First-principles data

FeMn4Sb5 in C222_1, #20; r2SCAN; unit-cell volume: 842.0 Å³; number of atoms in the cell: 40
MnSi in Pm-3m; PBEsol; unit cell volume (Z = 1): 21.19 Å³
ScNiP in Pnma; r2SCAN; unit cell volume (Z = 4): 166.0 Å³; volume per atom: 13.83 Å³
Cr2Si in Cmcm; r2SCAN; volume of the unit cell: 1208 Å³; number of formula units Z: 32
MoAl3 in P63/mmc; r2SCAN; cell volume: 119.3 Å³; number of atoms in the cell: 8
SnPb2Se3 in P-3m1, #164; PET-MAD-S 1.6 (machine-learned potential); cell volume (6 atoms): 173.6 Å³
Ba2NiIrZn6 in R-3m; r2SCAN; conventional cell volume (hexagonal axes, Z = 3): 644.7 Å³; volume per atom: 21.49 Å³
SnMg3N in Pm-3m, #221; r2SCAN; unit-cell volume (Z = 1): 82.85 Å³